Values from experiment

Q: What conventional cell volume has been measured for MnSe (α, NaCl type, Fm-3m, Z = 4, 298 K)?
A: 163 Å³, or 20.37 Å³ per atom.